DFT results

r²SCAN+U predicts that FrNiPdF5 (Imma) has a Pd–F nearest-neighbor distance of 1.97 Å, a Ni–F nearest-neighbor distance of 2.01 Å and a Fr–F nearest-neighbor distance of 3.01 Å. HSE06 predicts that Mo migration by the interstitial mechanism in BAs (F-43m) (zinc-blende, charge 0) (remark: In r2SCAN the search met a form with two or more host atoms on other elements' sites, 2.7 eV under the path's top) has a three-dimensional migration energy of 3.68 eV. PET-OMAD-S (machine-learned potential) predicts that Hf6CuTe2 (P-62m) has a mean atomic volume of 20.2 A^3/atom. HISS gives LaAuZn2Sn (I4mm) a min. optical phonon freq. at Γ (imag. as negative) of 44.80 1/cm. r²SCAN+rVV10 gives tetragonal germanium dioxide (100) covered by beryllium (0001) (remark: this method failed a lab check: work of separation) a work of separation W_sep of 2.79 J m-2. HSEsol predicts that the Ru2IrSi3 (1 0 1) surface (P4/mmm) (11.2 Å film) has a calculated bandgap energy of 0.00 eV. r2SCAN predicts that SiBCP (P3m1) has a mean atomic volume of 11.2 A^3/atom. r2SCAN predicts that MoMnFe (R-3m) has a total magnetic moment per atom of 0.23 μB/atom. r2SCAN predicts that Mo4GaB4 (P-4m2) has a density ρ of 8.55 g/cm^3, an energy relative to competing phases of 24 meV per atom, an atomisation energy per atom of 6.02 eV/atom and a density of states at the Fermi energy of 0.30 per eV per atom. r2SCAN predicts that the LaNiCuAl (10-14) surface (R3m) (terminated by Cu over LaAl) has a work function φ of 3.28 eV. r2SCAN gives La2Pd6Si3 (P-62m) a hyperbolic bandwidth of 0.00 eV and an average interband ε₂ between 800 and 2500 nm of 34. HSE06 predicts that the strontium tellurite (1 0 -1) surface (P21/c) (terminated by O over O and O, from the bulk band edges) has a conduction band minimum below the vacuum level of 2.06 eV. HSE06 predicts that Ba4SbTe2Br (I4/mmm) has a calculated bandgap energy of 1.25 eV. HSE06 predicts that TiMoN2 (P-6m2) has a density ρ of 7.49 g/cm^3. r2SCAN gives MgAlSi (Pnma) a superconducting gap parameter Δ of 0.030 meV, a London penetration depth λL of 40 nm, a coherence length of 4800 nm, a Sommerfeld constant γ including the electron-phonon factor (1 + λ) of 2.4 mJ/(K² mol of formula units), a N(EF) for both spins of 0.25 per eV per atom and an unscreened plasma energy ħω_pl of 5.7 eV. r²SCAN+rVV10 predicts that Y6InGe2Te3 (C2/m) has an electron occupation of the 5p subshell per tellurium atom of 4.5 and an occupied Te 5p band center relative to the Fermi level of -3.56 eV. r2SCAN gives Sr2LuIrO6 (P21/c) a total magnetic moment per atom of 0.20 μB/atom. RPA@r²SCAN predicts that MgGa2GeN4 (Amm2) has a configurational energy (I-42m ordering taken as zero) of 114.0 meV per atom. dielectric-dependent PBE0 predicts that amorphous Si0.8La0.2O1.9 on 4H-SiC (remark: a learned potential made the glass) has a calculated Eg (insulator) of 8.17 eV. r2SCAN gives Ca2Pd4ZnSb3 (P-4m2) a Pd–Sb nearest-neighbor distance of 2.58 Å, a Pd–Zn nearest-neighbor distance of 2.60 Å and a Ca–Sb nearest-neighbor distance of 3.37 Å. r2SCAN gives SrCa5S6 (C2/m) (at 600 K) a frequency below which phonons contribute 50% of κL of 73 1/cm and a frequency below which phonons contribute 90% of κL of 180 1/cm. r2SCAN gives Sr2Al2O5 (Ima2) an Al–O nearest-neighbor distance of 1.75 Å and a Sr–O nearest-neighbor distance of 2.48 Å. r2SCAN predicts that Zr2Nb4Ga3C3 (C2/c) has a Nb–C nearest-neighbor distance of 2.17 Å, a Zr–C nearest-neighbor distance of 2.31 Å and a Nb–Ga nearest-neighbor distance of 2.82 Å. r²SCAN+rVV10 predicts that Cs2UTe3 (C2/m) has a maximum integrated spin magnetization within an atomic sphere of 2.18 μ_B. r²SCAN+rVV10 gives the SnGe4Si (1 0 1) surface (P42/n) a surface formation energy of 0.99 J m-2. r²SCAN with spin–orbit coupling gives electrons in the conduction band of BaZn(SeO4)2 (R-3) a thermoelectric power (TEP) at 300 K with doping of 1e+18 per cubic centimetre of -405 uV/K, a thermoelectric power (TEP) at 300 K with doping of 1e+19 per cubic centimetre of -215 uV/K and a thermoelectric power (TEP) at 300 K with doping of 1e+20 per cubic centimetre of -70 uV/K. r2SCAN gives NiIr (R-3m) a first-stage gravimetric S uptake capacity of 8.5 %. PET-OMat-S (machine-learned potential) gives Y3InN (Pm-3m) a bulk modulus B of 86 GPa. rVV10 predicts that TiSnTaTe6 (P3m1) has a density of electronic states g(E) within roughly 0.2 eV on either side of the Fermi level of 0.739 states/eV per atom. r2SCAN predicts that a hole trapped by its own lattice distortion in Sr3MgPtO6 (R-3c) has an E_trap of 0.37 eV, an energy level above the valence band maximum of 1.07 eV and a lattice distortion energy of 0.70 eV. r²SCAN with HSE06 band edges predicts that a lutetium-site vacancy (V_{Lu}) in Lu2O2(O2) (C2/m) (in equilibrium with the phases into which the crystal would decompose) (remark: further charges may be stable) has a defect formation energy with EF halfway between the VBM and CBM of 0.20 eV. PBEsol+DMFT predicts that the RuRhCo (1 1 0) surface (I4mm) (9.3 Å film) has a highest long-lived on-site d-electron moment in the paramagnetic (PM) phase of 0.851 μ_B, a maximum short-time (τ = 0) d-shell moment of 1.687 μ_B and a quasiparticle mass enhancement of 1.671.